rhombohedral Rb3(CO3)F (space group R-3c, no. 167) | r2SCAN+rVV10, harmonic, at constant volume | harmonic heat capacity CV at 298 K (r2SCAN): 156.0 J/(mol K)
Mg2HgTe3 (space group Cc) | r2SCAN, harmonic, at constant volume | harmonic heat capacity CV at 298 K (r2SCAN): 142.8 J/(mol K)
Pd4Ge (space group P-1) | r2SCAN, harmonic, at constant volume | harmonic heat capacity CV at 298 K (r2SCAN): 119.5 J/(mol K)
monoclinic V8WGe (space group P2/m, no. 10) | r2SCAN, harmonic, at constant volume | harmonic heat capacity CV at 298 K (r2SCAN): 228 J/(mol K)
monoclinic AgInSeS (space group Cc, no. 9) | r2SCAN+rVV10, harmonic, at constant volume | harmonic heat capacity CV at 298 K (r2SCAN): 94.0 J/(mol K)
tetragonal Sc4Bi3Se (space group P4/mmm, no. 123), element: Se | r2SCAN+rVV10, harmonic, at constant volume | harmonic heat capacity CV at 298 K (r2SCAN): 191.2 J/(mol K)
cubic ZrOS | r2SCAN, harmonic, at constant volume | harmonic heat capacity CV at 298 K (r2SCAN): 61.5 J/(mol K)
orthorhombic Cu2ZnSiTe2S2 (space group Fmm2, no. 42) | r2SCAN, harmonic, at constant volume | harmonic heat capacity CV at 298 K (r2SCAN): 184.0 J/(mol K)
orthorhombic SiSe (space group Cmc21, no. 36) | r2SCAN+D4, harmonic, at constant volume | harmonic heat capacity CV at 298 K (r2SCAN): 43.0 J/(mol K)
tetragonal NbNiSi2 (space group P4/nmm, no. 129) | r2SCAN, harmonic, at constant volume | harmonic heat capacity CV at 298 K (r2SCAN): 86.0 J/(mol K)
La2Zr2O7 pyrochlore | r2SCAN, harmonic, at constant volume | harmonic heat capacity CV at 298 K (r2SCAN): 222 J/(mol K)
AgAsO3 (space group R-3) | r2SCAN, harmonic, at constant volume | harmonic heat capacity CV at 298 K (r2SCAN): 92.5 J/(mol K)
tetragonal TlGaSe2 (space group I4/mcm, no. 140) | r2SCAN+rVV10, harmonic, at constant volume | harmonic heat capacity CV at 298 K (r2SCAN): 96.0 J/(mol K)
tetragonal Ga2MoO6 (space group P42/mnm, no. 136) | r2SCAN, harmonic, at constant volume | harmonic heat capacity CV at 298 K (r2SCAN): 167.4 J/(mol K)
Sr5CaRu3H18 (space group P3m1) | r2SCAN, harmonic, at constant volume | harmonic heat capacity CV at 298 K (r2SCAN): 332 J/(mol K)
Sr2MgRuSi2 (space group P4/nmm) | r2SCAN, harmonic, at constant volume | harmonic heat capacity CV at 298 K (r2SCAN): 138.0 J/(mol K)